Computed values

Compound	Symmetry	Functional	Remark	B/G ratio	Compressional wave velocity [km s⁻¹]	Shear sound velocity [km s⁻¹]	Debye-averaged speed of sound [km s⁻¹]	Debye temperature T<sub>D</sub> [K]	κ<sub>ph</sub>,min [W/m-K]
intermetallic Zr<sub>2</sub>Co<sub>3</sub>CuAl<sub>2</sub>	P3m1, #156	r²SCAN	metallic, and in good metals electrons carry most of the heat	1.90	5.86	3.26	3.63	439	1.1